Computed values

Calculations on the CaMg$_2$N$_2$(0001)/PbSe(100) interface with r2SCAN+rVV10 with HSE06 band edges yield a hole barrier from CaMg$_2$N$_2$ into PbSe of -0.50 eV.
Calculations on the NbFeSb(110)/Sr$_3$P$_2$O$_8$(01-12) interface with r2SCAN+rVV10 with HSE06 band edges yield a hole barrier from NbFeSb into Sr$_3$P$_2$O$_8$ of 3.98 eV and an electron barrier from Sr$_3$P$_2$O$_8$ into NbFeSb of -2.30 eV.
Calculations on the SrZrN$_2$(10-14)/Y$_2$Ti$_2$O$_7$(110) interface with r2SCAN+rVV10 with HSE06 band edges yield a hole barrier from SrZrN$_2$ into Y$_2$Ti$_2$O$_7$ of 2.94 eV and an electron barrier from Y$_2$Ti$_2$O$_7$ into SrZrN$_2$ of -0.414 eV.
Calculations on the ZnO(0001)A/MgBr$_2$(0001) interface with r2SCAN+rVV10 with HSE06 band edges yield a hole barrier from ZnO into MgBr$_2$ of -0.270 eV and an electron barrier from MgBr$_2$ into ZnO of -3.21 eV.
Calculations on the BaO(100)/Ca$_2$SnO$_4$(010) interface with r2SCAN+rVV10 with HSE06 band edges yield a hole barrier from BaO into Ca$_2$SnO$_4$ of 1.26 eV and an electron barrier from Ca$_2$SnO$_4$ into BaO of 0.0104 eV.
With r2SCAN+rVV10 with HSE06 band edges, we obtain for the InAs(110)/MoO$_3$(100) interface, coincidence cell 2 a hole barrier from InAs into MoO$_3$ of 1.99 eV and an electron barrier from MoO$_3$ into InAs of -0.923 eV.
Calculations on the Cs$_2$Se$_3$(010)/Si(110) interface, coincidence cell 2 with r2SCAN+rVV10 with HSE06 band edges yield a hole barrier from Cs$_2$Se$_3$ into Si of -0.798 eV and an electron barrier from Si into Cs$_2$Se$_3$ of -0.275 eV.
With r2SCAN+rVV10 with HSE06 band edges, we obtain for Fm-3m GeTe(111) on P63mc ZnS(10-10) [4H polytype] a hole barrier from GeTe into ZnS of 1.70 eV and an electron barrier from ZnS into GeTe of -1.46 eV.
Calculations on P-3m1 CaZn2P2(0001) on Pmc21 ScAlN2(010) [wurtzite (10-10)] with r2SCAN+rVV10 with HSE06 band edges yield a hole barrier from CaZn$_2$P$_2$ into ScAlN$_2$ of 1.66 eV and an electron barrier from ScAlN$_2$ into CaZn$_2$P$_2$ of -1.05 eV.
With r2SCAN+rVV10 with HSE06 band edges, we obtain for Fm-3m SrF2(110) on Pnma MoO3(100), fit 2 a hole barrier from SrF$_2$ into MoO$_3$ of 1.11 eV and an electron barrier from MoO$_3$ into SrF$_2$ of 6.98 eV.
Calculations on Cmce Ba5Sb4(100) on P42/mnm SnO2(110) with r2SCAN+rVV10 with HSE06 band edges yield a hole barrier from Ba$_5$Sb$_4$ into SnO$_2$ of 2.89 eV and an electron barrier from SnO$_2$ into Ba$_5$Sb$_4$ of 0.752 eV.
Calculations on the Sr$_3$P$_4$(100)/Ag$_2$SeO$_4$(011) interface with r2SCAN+rVV10 with HSE06 band edges yield a hole barrier from Sr$_3$P$_4$ into Ag$_2$SeO$_4$ of 1.54 eV and an electron barrier from Ag$_2$SeO$_4$ into Sr$_3$P$_4$ of 1.00 eV.
Calculations on the Sr$_2$Ge(001)/TiO$_2$(112) (I4$_1$/amd) interface with r2SCAN+rVV10 with HSE06 band edges yield a hole barrier from Sr$_2$Ge into TiO$_2$ of 3.37 eV and an electron barrier from TiO$_2$ into Sr$_2$Ge of 0.56 eV.
Calculations on Fm-3m LiI(100) on I4/mmm Ba2SnO4(001), fit 2 with r2SCAN+rVV10 with HSE06 band edges yield a hole barrier from LiI into Ba$_2$SnO$_4$ of -0.176 eV and an electron barrier from Ba$_2$SnO$_4$ into LiI of 0.366 eV.
Calculations on the HfGeO$_4$(112)/KTbS$_2$(0001) interface with r2SCAN+rVV10 with HSE06 band edges (remark: 4f levels left out) yield a hole barrier from HfGeO$_4$ into KTbS$_2$ of -3.20 eV and an electron barrier from KTbS$_2$ into HfGeO$_4$ of -0.09 eV.
Calculations on the rhombohedral Ga$_2$O$_3$(10-11)/ScNbO$_4$(010) interface, coincidence cell 2 with r2SCAN+rVV10 with HSE06 band edges yield a hole barrier from Ga$_2$O$_3$ into ScNbO$_4$ of -0.293 eV and an electron barrier from ScNbO$_4$ into Ga$_2$O$_3$ of -0.794 eV.